Laboratory data

Experiments find that PbSc3C (cubic antiperovskite, Pm-3m, 5 atoms per cell) has a cell volume of 92.84 Å³.

Experiments find that KNbO3 (cubic, Pm-3m, Z = 1, phase above 435 C) has a cell volume of 65.09 Å³.